Simulation summary

rubidium cobalt oxide RbCoO2 [P21]
functional: r2SCAN+U
net spin moment: 0.00 Bohr magnetons per atom

intermetallic PdAu2Zn2 [I4/mmm], NM calculation
functional: r²SCAN
D_calc: 13.67 g/cc
cohesion energy: 3.12 eV/atom
N(E_F): 0.25 per eV per atom

B2 cobalt aluminide, (001) in-plane biaxial strain of +1.6%
functional: PET-OMat-S (machine-learned potential)
total energy per atom referenced to zero strain: 4.778 meV atom⁻¹
average in-plane stress (tensile positive): 4.192 GPa

W5Ge2B [I4/mcm]
functional: r²SCAN
volume per atom: 14.1 A^3/atom